Computed values

When a neutral Zn_{Cu} center (13-fold site) in hexagonal Cu7Zn2 (space group P-62m) (27-atom cell, Zn-rich) is calculated with SevenNet-l3i5 (machine-learned potential), the formation energy E_f is -0.17 eV.